DFT results

compound & space group & case & expt. & functional & remark & result \\
\hline
tetragonal zinc tin diarsenide & P-4m2 & - & ZnSnAs2 (chalcopyrite, I-42d): thermal conductivity = 15 W/(m K) (300 K) & r2SCAN meta-GGA & - & lowest optical phonon at the zone centre (negative if imaginary) 63.52 cm⁻¹; mean lattice thermal conductivity at 300 K 21.08 W/(m K); lattice thermal conductivity across the c axis at 300 K 22.14 W/(m K); lattice thermal conductivity along the c axis at 300 K 18.96 W/(m K); mean lattice thermal conductivity at 300 K with a single isotope of each element 21.78 W/(m K) \\
trigonal BaAlGeH & P3m1 & absolute temperature 600 K & - & r2SCAN meta-GGA & - & median speed (heat carriers) 2.3 km/s \\
monoclinic YSc2Hf & C2/m & - & - & r2SCAN meta-GGA & - & mean Bader charge (Y) 0.29 e; mean Bader charge (Sc) 0.88 e; mean Bader charge (Hf) -2.06 e \\
wurtzite GaN & P63mc & Be on Ga's site next to Ge on Ga's site & - & HSE06 hybrid DFT & shallow levels aren't counted & only stable charge 0 e \\
Ni2Be3Si & R3m & - & - & r2SCAN meta-GGA & - & density 5.27 g/cm³; energy above competing phases 81 meV/atom; cohesive energy 4.54 eV/atom; states at Fermi level 0.28 per eV per atom \\
hexagonal Hf3Ti3CoAs2 & P-62m & - & - & r2SCAN meta-GGA & - & shear modulus 85.6 GPa; Young's modulus 216 GPa; Poisson ratio 0.26; density 9.66 g/cm³; hydrostatic bulk modulus 151 GPa; universal anisotropy index 0.40 \\
gittinsite (CaZrSi2O7) & - & Ca antisite on the Zr site & - & r2SCAN with HSE06 band edges & - & unpaired electrons (charge -1) 1; unpaired electrons (charge -2) 0.00 \\
MgVN2 & R-3m & spins ferromagnetic & - & HSE06 hybrid DFT & doubtful: it includes the strain energy of another functional's geometry & formation energy -1.1 eV/atom \\